First-principles data

Crystal & Symmetry & Method & Remark & Result \\
\hline
triclinic CuMo2O8Zn & P-1, no. 2 & r2SCAN meta-GGA & another spin order may be lower & magnetic moment 1.00 μB/formula unit \\
CaBe2Ge2-type Pd2Sb2Sr & - & r2SCAN+rVV10 & - & total magnetic moment 0.00 μB per formula unit \\
tetragonal Co3Pd5 & P4/mmm, no. 123 & r2SCAN meta-GGA & - & net magnetic moment 7.83 μB per formula unit \\
rhombohedral Mn4Si3 & R-3, no. 148 & r2SCAN meta-GGA & - & magnetic moment per formula unit 10.2 μB \\
tetragonal AgBa2Pt2Zn & P-4m2, no. 115 & r2SCAN meta-GGA & - & net magnetic moment 0.00 μB per formula unit \\
orthorhombic CuF6HgRb & Imma, no. 74 & r2SCAN meta-GGA & - & magnetic moment 0.00 μB/formula unit \\
tetragonal CuFe2InSe4 & I-42m, no. 121 & r2SCAN meta-GGA & - & magnetic moment 0.00 μB per formula unit \\
cubic CoGaRuTa & F-43m, no. 216 & HSE06 hybrid DFT & other calculations of this phase find no net moment & magnetic moment per formula unit 1.0 μB \\
ramsdellite MnO2 & Pnma, no. 62 & DFT (PBE) & - & total magnetic moment 0.00 μB per formula unit \\
monoclinic MnV3O(OH)10·H2O & Pc, no. 7 & r2SCAN+U+rVV10 & the magnetic order is undecided & total spin moment 10.00 μB/formula unit \\
tetragonal As4MgSn2Zn & I-4, no. 82 & r2SCAN meta-GGA & - & net magnetic moment 0.00 μB/formula unit \\
sidorenkite (CMnNa3O7P) & - & r2SCAN+U & - & magnetic moment 0.00 μB/formula unit \\